We ran PET-MAD-S 1.6 (machine-learned potential) on Mo<sub>16</sub>AgAu (C2/m, no. 12) and found that its formation enthalpy is 0.15 eV per atom.
We ran r²SCAN on TaMnSb (I4/mmm) and found that its formation enthalpy is -0.17 eV per atom.